First-principles data

Task: estimate the r2SCAN+rVV10 result for InSbS3 (R-3m).
Answer: unit cell volume (hexagonal axes, 30 atoms) 701.1 Å³

Q: What does SevenNet-0 (machine-learned potential) give for LaZn5 (P6/mmm)?
A: The unit cell volume is 111.4 Å³ and the number of formula units Z is 1.

Task: estimate the r²SCAN result for MgZnCdSSe2 (Cc).
Answer: unit cell volume 591.3 Å³, number of atoms in the cell 24 and volume per atom 24.64 Å³

Q: What does r2SCAN+SOC give for Rb3K3Hg3Te2Se (Imm2)?
A: The unit cell volume (24 atoms) is 868.3 Å³.

Q: What does revTPSS give for CdSiN2 (R-3m)?
A: The unit cell volume (hexagonal axes) is 185.8 Å³, the number of atoms in the cell is 12 and the volume per atom is 15.49 Å³.

Task: estimate the r2SCAN+U result for Li3Cr5NbF18 (P321).
Answer: unit cell volume 315.4 Å³, number of formula units Z 1 and volume per atom 11.68 Å³

Q: What does r2SCAN+rVV10 give for WMoSe2S2 (Pmma)?
A: The unit cell volume is 232.7 Å³ and the number of formula units Z is 2.

Task: estimate the GGA-PBEsol result for IrCo2 (I4/mcm).
Answer: unit cell volume 155.9 Å³ and number of formula units Z 4

Q: What does GGA-PBE give for Ga3P2As (P3m1)?
A: The unit cell volume is 130.6 Å³ and the number of formula units Z is 1.

Q: What does PET-OMat-S (machine-learned potential) give for Hf2GeSiSe2 (P-4m2)?
A: The unit cell volume is 111.8 Å³ and the number of atoms in the cell is 6.

Q: What does PET-OMat-S (machine-learned potential) give for Pd9CuSn2 (P4/mmm)?
A: The unit cell volume (Z = 1) is 190.1 Å³.

Task: estimate the PET-OMat-S (machine-learned potential) result for Ga5SbP4As2 (Cm).
Answer: unit cell volume (Z = 2) 554.6 Å³

Task: estimate the r²SCAN result for BaMg9Pt2 (I41/amd).
Answer: unit cell volume (48 atoms) 1066 Å³ and volume per atom 22.20 Å³

Task: estimate the MACE-MPA-0 (machine-learned potential) result for CaMgAsBr (P4/nmm).
Answer: unit cell volume (8 atoms) 208.4 Å³

Task: estimate the PET-OMat-S (machine-learned potential) result for rutile MnF2.
Answer: unit cell volume (6 atoms) 82.83 Å³

Q: What does GGA-PBE give for Sc2CuAg (Fm-3m)?
A: The unit cell volume (Z = 4) is 301.0 Å³ and the volume per atom is 18.81 Å³.

Q: What does r2SCAN+rVV10 give for In5I5Br (C2/m)?
A: The unit cell volume is 860.4 Å³ and the number of atoms in the cell is 22.

Task: estimate the r²SCAN result for Ba3GeSe4 (P4/mmm).
Answer: unit cell volume 269.7 Å³ and number of atoms in the cell 8

Q: What does PET-MAD-S 1.6 (machine-learned potential) give for Ba2Ag2In (Immm)?
A: The unit cell volume is 315.9 Å³ and the number of formula units Z is 2.

Q: What does MACE-MPA-0 (machine-learned potential) give for Ba3Lu2S6 (I4/mmm)?
A: The unit cell volume is 652.4 Å³ and the number of atoms in the cell is 22.

Q: What does r2SCAN+U+rVV10 give for HfVCl6 (P-31c)?
A: The unit cell volume is 391.7 Å³, the number of atoms in the cell is 16 and the volume per atom is 24.48 Å³.

Q: What does GGA-PBEsol give for PbNiC2O6 (R-3m)?
A: The unit cell volume (hexagonal axes, 30 atoms) is 339.1 Å³.

Task: estimate the r²SCAN result for Y3Ni (Pnma).
Answer: unit cell volume 426.6 Å³, number of formula units Z 4 and volume per atom 26.66 Å³

Task: estimate the LDA result for In2SeS (R3m).
Answer: unit cell volume (hexagonal axes) 318.5 Å³, number of atoms in the cell 12 and volume per atom 26.54 Å³

Task: estimate the r2SCAN+rVV10 result for TlAg3Br2Cl6 (C2/m).
Answer: unit cell volume 592.3 Å³ and number of formula units Z 2

Task: estimate the GGA-PBEsol result for MgTaVO6 (Cm).
Answer: unit cell volume (Z = 2) 209.3 Å³

Q: What does r2SCAN+rVV10 give for Ca9Sn3Si4O16I8 (P1)?
A: The unit cell volume (40 atoms) is 804.0 Å³.

Q: What does HSE give for AuHg2GaS4 (I-42m)?
A: The unit cell volume is 376.4 Å³ and the number of formula units Z is 2.

Q: What does PET-MAD-S 1.6 (machine-learned potential) give for ordered Al0.75Ga0.25Bi (P-43m)?
A: The unit cell volume is 258.8 Å³, the number of atoms in the cell is 8 and the volume per atom is 32.35 Å³.

Task: estimate the MACE-MPA-0 (machine-learned potential) result for bcc Cr.
Answer: unit cell volume 23.52 Å³, number of atoms in the cell 2 and volume per atom 11.76 Å³

Task: estimate the GGA-PBEsol result for UNi5 (F-43m).
Answer: unit cell volume 296.9 Å³ and number of formula units Z 4

Q: What does r²SCAN give for Na3LiAu4Br8 (R-3m)?
A: The unit cell volume (hexagonal axes) is 1478 Å³ and the number of formula units Z is 3.